Computed values

CdP$_2$ (P6$_3$/mmc) | Boltzmann transport with scattering in proportion to the density of states (r2SCAN's bands fitted to HSE06's, with spin-orbit coupling) | Seebeck coefficient S at 600 K and zero doping for a scattering rate proportional to the density of states: -25 μV/K | thermoelectric power for 10²¹ electrons/cm³ at 600 K assuming a relaxation time inversely proportional to the density of states: -19 μV/K | thermopower at 600 K for hole doping of 10²¹ cm⁻³ in the DOS scattering model: 15 μV/K